Formula	Symmetry	System	Theory	Remark	Result
zinc scandium nitride ZnScN	No. 38	-	r2SCAN meta-GGA	-	computed Eg 0.00 eV
C20H10N4O2	No. 2	-	r²SCAN+rVV10	-	incompressibility 18 GPa
PdPt2Cu6	R-3m	-	r2SCAN meta-GGA	-	ρλ product along the least favorable axis 16.8 ×10⁻¹⁶ Ω m²
Rb3Ta3O6(BO3)2	No. 189	-	r2SCAN meta-GGA	-	cohesive energy including spin-orbit coupling 6.41 eV per atom
zinc vanadium oxide Zn3V2O8	No. 15	-	r2SCAN meta-GGA	-	rms displacement of O along one axis at 0 K 6.0 pm; rms displacement of O along one axis at 300 K 10.2 pm; rms displacement of V along one axis at 0 K 3.9 pm; rms displacement of V along one axis at 300 K 7.8 pm; rms displacement of Zn along one axis at 0 K 4.4 pm; rms displacement of Zn along one axis at 300 K 9.5 pm
Zr4SnGe	P4/mcc	-	r2SCAN meta-GGA	-	Drude plasma frequency 3.10 eV; rms Fermi velocity ⟨v_F²⟩^(1/2) 4.07 ×10⁵ m/s; product of electrical resistivity ρ and carrier mean free path λ 22.8 ×10⁻¹⁶ Ω m²; minimum plasma frequency 2.50 eV; Drude plasma energy (maximum over directions) 4.04 eV; ρ × λ (best axis) 14.6 ×10⁻¹⁶ Ω m²
erbium platinum fluoride ErPtF7	No. 14	-	r2SCAN meta-GGA	4f levels left out	computed Eg^dir 2.92 eV; computed band gap with SOC 2.73 eV; computed direct band gap with SOC 2.73 eV
RbPuSn2F8	P2/m	-	r²SCAN+rVV10	-	magnitude of ms(Pu) with SOC 4.17 Bohr magnetons; net spin moment with SOC 4.86 μB per formula unit
Ca-Ag-Au-Sn compound Ca6AgAuSn4	No. 139	-	DFT (PBEsol)	-	D_calc 5.477 g/cm^3; average nearest-neighbour interatomic distance 3.206 angstrom; lattice parameter a 4.975 angstrom; length of lattice vector c 24.99 angstrom; ⟨dNN⟩ (Sn site, 14-fold coordination) 3.509 angstrom
Sc4RhPdGa2	R-3m	-	r2SCAN meta-GGA	-	ρλ product along the least favorable axis 12.6 ×10⁻¹⁶ Ω m²
Li-Gd-Au-Al compound LiGdAuAl	No. 216	-	HSE06 hybrid DFT	-	computed Eg 0.43 eV
strontium copper oxide Sr16Cu8O23	No. 2	-	r2SCAN meta-GGA	-	energy above the hull (EAH) 17 meV/atom; cohesive energy Ec 4.97 eV per atom; D_calc 5.44 g/cm^3
iron cobalt phosphide FeCo3P4	No. 6	-	r2SCAN meta-GGA	-	ρλ product along the least favorable axis 33.1 ×10⁻¹⁶ Ω m²; spin polarization of the current -15 %
In2Se2S	No. 109	V(In)	HSE06 hybrid DFT	further charges may be stable	transition level (+/-) above Ev 1.28 eV; transition level (+/-) below Ec 1.07 eV; transition level (-/3-) above Ev 1.90 eV; transition level (-/3-) below Ec 0.45 eV
tin niobium selenide SnNbSe2	No. 166	-	r2SCAN meta-GGA	-	heat of formation -0.65 eV per atom
C14H22	P21/c	-	r²SCAN+rVV10	-	energy above the hull (EAH) 66 meV/atom; cohesive energy Ec 4.56 eV per atom; D_calc 1.10 g/cm^3
cesium strontium cadmium telluride Cs4SrCdTe4	No. 23	-	r²SCAN+rVV10	-	D_calc 4.31 g/cm^3; decomposition energy (negative if stable) 57 meV/atom; cohesive energy Ec 2.92 eV per atom
titanium molybdenum germanide TiMoGe	No. 129	-	DFT-LDA	-	average DOS within approximately ±0.2 eV of the Fermi level 0.896 states/eV per atom
HfCuGeAs	No. 129	-	r2SCAN meta-GGA	metallic, and in good metals electrons carry most of the heat	B/G 1.73; compressional wave velocity 4.82 km/s; transverse sound velocity 2.75 km/s; Debye sound velocity vD 3.06 km/s; TD 359 K; minimal lattice thermal conductivity (k_min) 0.89 W m⁻¹ K⁻¹
MgInAlTe4	I-4	+2% uniaxial strain along [100], other dimensions held	r2SCAN meta-GGA	-	static relative permittivity 9.4
C16H6F10N2	No. 2	-	r²SCAN+rVV10	-	incompressibility 14 GPa
thallium oxide Tl3O4	No. 227	-	r2SCAN meta-GGA	-	interband part of Im ε(ω) at a photon energy of 3 eV 4.4; interband part of Im ε(ω) at a photon energy of 5 eV 3.1
calcium iron silicide CaFe4Si6	No. 121	-	r²SCAN+SOC	-	magnetocrystalline anisotropy K 0.27 MJ/m³; E_MCA 0.064 meV per magnetic atom
Al6N5P	No. 157	(0001) in-plane biaxial strain of +2.4%, no out-of-plane cell relaxation	r2SCAN meta-GGA	-	E(ε) − E(0) 17.84 meV/atom; average in-plane normal stress (+ tensile, − compressive) 9.890 GPa
C14H15N3OS2	No. 2	-	r²SCAN+rVV10	-	energy offset between the first and second valence bands 0.00 eV
rubidium calcium mercury fluoride Rb2CaHgF6	No. 225	-	r²SCAN+SOC	-	SOC-corrected r2SCAN band gap 3.84 eV
potassium yttrium scandium sulfide K3Y2ScS6	No. 12	-	r²SCAN+rVV10	-	energy above the hull (EAH) 8 meV/atom; cohesive energy Ec 4.99 eV per atom; D_calc 3.00 g/cm^3
LaNi2Al5	Immm	-	r2SCAN meta-GGA	-	incompressibility 102 GPa
Al5AsSb4	Imm2	-	r2SCAN meta-GGA	-	heat of formation -0.31 eV per atom
potassium lutetium copper sulfide KLu2CuS4	No. 63	-	r2SCAN meta-GGA	-	dNN(Cu–S) 2.31 angstrom; dNN(Lu–S) 2.65 angstrom; dNN(K–S) 3.06 angstrom
Sr2TaNbN2O4	No. 79	-	HSE06 hybrid DFT	-	lattice parameter a 5.572 angstrom; length of lattice vector c 8.548 angstrom; D_calc 6.772 g/cm^3; average nearest-neighbour interatomic distance 2.049 angstrom
thallium actinium uranium telluride Tl3AcU2Te6	No. 12	-	r²SCAN+rVV10	-	computed Eg^dir 0.62 eV; computed band gap with SOC 0.40 eV